DFT (PBE) run on TaNbCr₃Mn in R3m, #160 finished: cell volume V (hexagonal axes) = 246.5 Å³, number of formula units Z = 3
PET-OMAD-S (machine-learned potential) run on IrPd₂Ni₅Si₈ in Pm, #6 finished: cell volume V = 205.8 Å³, number of atoms in the cell = 16
SevenNet-l3i5 (machine-learned potential) run on kotulskite (palladium monotelluride) finished: cell volume V (4 atoms) = 88.43 Å³
r2SCAN+rVV10 run on Cs₂IBr in Fm3̄m, #225 finished: cell volume V = 687.4 Å³, number of formula units Z = 4, volume per atom = 42.96 Å³